Simulation summary

r²SCAN run on Ta3Si (space group I-4, tetragonal) finished: electronic density of states at the Fermi level N(E_F) = 0.53 per eV per atom
GGA-PBEsol run on Cd5OS4 (space group I-4m2, tetragonal) finished: lowest optical phonon frequency at Γ (imaginary shown as negative) = 37.27 cm-1
PET-OMat-S+D3(BJ) (machine-learned potential) run on NaTaSe2 (space group P-6m2) finished: E_f = -0.95 eV atom⁻¹
r²SCAN run on Cd5Zn2Se2Te5 (space group R3m, rhombohedral) finished: E_f = -0.58 eV atom⁻¹
r²SCAN run on Ag2AuPS4 (space group Fmm2, orthorhombic) finished: average volume per atom = 22.3 Å^3/atom
RS-DDH run on Sr2PI (space group R-3m, rhombohedral), on the lattice of Sr2AsI finished: calculated band gap = 2.93 eV
r²SCAN run on Hf2Zn (space group I4/mmm, tetragonal) finished: free-carrier plasma frequency = 4.33 eV, rms electron group velocity at E_F = 4.58 ×10⁵ m/s, interconnect figure of merit ρλ = 12.7 ×10⁻¹⁶ Ω m², ħω_p,min = 3.29 eV, max. plasma freq. = 4.77 eV, resistivity–mean free path product along the best axis = 10.6 ×10⁻¹⁶ Ω m²
r²SCAN with HSE06 band edges run on MgTa2O6 (space group P42/mnm), Ta on Mg's site (remark: further charges may be stable) finished: zero-phonon line (ZPL) for hole capture at q = +2 = 3.58 eV, Franck-Condon shift d_FC for capture of a hole by a center of charge +2 = 1.10 eV, average phonon energy for hole capture in charge state +2 = 77 meV, S (Huang–Rhys, lower bound) for h⁺ capture at q = +2 = 14.2, classical activation barrier to radiationless hole capture at a centre of charge +2 = 1.40 eV, peak emission energy E_em for hole capture at charge +2 (if radiative) = 2.48 eV
r²SCAN shifted to the HSE06 gap run on Ca3Ta4O12F2 (space group R-3m, rhombohedral) finished: absorption threshold for vertical transitions at α = 1 μm⁻¹ = 5.44 eV, calculated offset of the absorption onset above the band gap = 0.34 eV, absorption threshold for vertical transitions at α = 10 μm⁻¹ = 5.94 eV, absorption coefficient at 589 nm from direct transitions = 0.00 per μm, theoretical maximum power conversion efficiency of a 0.5 μm thick solar cell from direct absorption = 0.0 %
r²SCAN+D3(BJ) run on C3H6N8 (space group P-1), at 2 GPa (remark: without LO-TO splitting) finished: highest optical phonon frequency at Γ = 3533 cm-1
r²SCAN+rVV10 run on Mg2Cd3Se5 (space group I-4m2, tetragonal) finished: vibrational free energy F_vib at T = 50 K = 27 meV atom⁻¹, vibrational free energy F_vib at T = 100 K = 21 meV atom⁻¹, vibrational free energy F_vib at T = 200 K = -3 meV atom⁻¹, vibrational free energy F_vib at T = 298 K = -38 meV atom⁻¹, vibrational free energy F_vib at T = 600 K = -188 meV atom⁻¹, vibrational free energy F_vib at T = 1000 K = -447 meV atom⁻¹
r²SCAN run on CuMg7O8 (space group P4/mmm, tetragonal) finished: mean Bader atomic volume of copper = 8.7 Å^3, mean Bader atomic volume of magnesium = 4.5 Å^3, mean Bader atomic volume of oxygen = 13.6 Å^3